Calculated properties

- amorphous O-Si (33.3 at.% Si, balance O), Si antisite on the O site: HSE06 (remark: this method missed its lab check; a learned potential made the glass; HSE06 spreads holes too much in silica; often inside a band) standard deviation over sites of the vertical level above valence band (charge 0 to -1) 0.45 eV, standard deviation over sites of the vertical level above valence band (charge -1 to -2) 0.15 eV
- amorphous O-Ti (33.3 at.% Ti, balance O), Y atom occupying a Ti site: HSE06 (remark: this method missed its lab check; a learned potential made the glass) standard deviation over sites of the vertical level above valence band (charge 0 to -1) 0.18 eV
- amorphous O-Hf-Si-N (18.2 at.% Hf, 18.2 at.% Si and 18.2 at.% N, balance O), Ru atom occupying a Hf site: HSE06 (remark: this method missed its lab check in oxides; a learned potential made the glass; only 3 of 6 sites gave a value) standard deviation over sites of the vertical level above valence band (charge 0 to +1) 0.16 eV
- amorphous O-Y (40 at.% Y, balance O), O vacancy defect: HSE06 (remark: this method missed its lab check; a learned potential made the glass; often inside a band) standard deviation over sites of the vertical level above valence band (charge +1 to 0) 0.34 eV
- amorphous O-Nb (28.6 at.% Nb, balance O), W atom occupying a Nb site: HSE06 (remark: this method missed its lab check; a learned potential made the glass) standard deviation over sites of the vertical level above valence band (charge 0 to +1) 0.30 eV
- amorphous O-Zr (33.3 at.% Zr, balance O), Os atom occupying a Zr site: HSE06 (remark: this method missed its lab check; a learned potential made the glass) standard deviation over sites of the vertical level above valence band (charge +2 to +1) 0.43 eV, standard deviation over sites of the vertical level above valence band (charge +1 to +2) 0.37 eV, standard deviation over sites of the vertical level above valence band (charge +1 to 0) 0.37 eV, standard deviation over sites of the vertical level above valence band (charge 0 to +1) 0.36 eV, standard deviation over sites of the vertical level above valence band (charge 0 to -1) 0.28 eV, standard deviation over sites of the vertical level above valence band (charge -1 to 0) 0.34 eV
- amorphous Al-O-N (42.9 at.% O and 14.3 at.% N, balance Al), C atom occupying a N site: HSE06 (remark: this method missed its lab check in oxides; a learned potential made the glass; only 3 of 6 sites gave a value) standard deviation over sites of the vertical level above valence band (charge 0 to +1) 0.36 eV
- amorphous Si2N2O, C on O's site: HSE06 (remark: this method missed its lab check in oxides; a learned potential made the glass) standard deviation over sites of the vertical level above valence band (charge +2 to +1) 0.41 eV, standard deviation over sites of the vertical level above valence band (charge +1 to 0) 0.83 eV, standard deviation over sites of the vertical level above valence band (charge 0 to -1) 0.72 eV, standard deviation over sites of the vertical level above valence band (charge -1 to 0) 0.66 eV, standard deviation over sites of the vertical level above valence band (charge -1 to -2) 0.65 eV, standard deviation over sites of the vertical level above valence band (charge -2 to -1) 0.38 eV
- amorphous WO3, Ti on W's site: HSE06 (remark: this method missed its lab check; a learned potential made the glass; only 2 of 6 sites gave a value) standard deviation over sites of the vertical level above valence band (charge -2 to -1) 0.03 eV
- amorphous O-Na-Si (22.2 at.% Na and 22.2 at.% Si, balance O), Cr atom occupying a Si site: HSE06 (remark: this method missed its lab check; a learned potential made the glass; HSE06 spreads holes too much in silica; only 2 of 6 sites gave a value) standard deviation over sites of the vertical level above valence band (charge +2 to +1) 0.19 eV, standard deviation over sites of the vertical level above valence band (charge +1 to +2) 0.01 eV
- amorphous InGaZnO4, W on Ga's site: HSE06 (remark: this method missed its lab check; a learned potential made the glass; only 3 of 6 sites gave a value) standard deviation over sites of the vertical level above valence band (charge +1 to +2) 0.67 eV
- amorphous Al-N (50 at.% N, balance Al), C atom occupying a N site: HSE06 (remark: this method missed its lab check in oxides; a learned potential made the glass; only 2 of 6 sites gave a value) standard deviation over sites of the vertical level above valence band (charge 0 to +1) 0.30 eV
- amorphous O-Al (40 at.% Al, balance O), Fe at an interstitial site: HSE06 (remark: this method missed its lab check; a learned potential made the glass) standard deviation over sites of the vertical level above valence band (charge +3 to +2) 0.35 eV, standard deviation over sites of the vertical level above valence band (charge +2 to +1) 0.43 eV, standard deviation over sites of the vertical level above valence band (charge +1 to +2) 0.60 eV, standard deviation over sites of the vertical level above valence band (charge 0 to +1) 0.42 eV
- amorphous O-La-Hf (18.2 at.% La and 18.2 at.% Hf, balance O), F at an interstitial site: HSE06 (remark: this method missed its lab check; a learned potential made the glass) standard deviation over sites of the vertical level above valence band (charge 0 to -1) 0.15 eV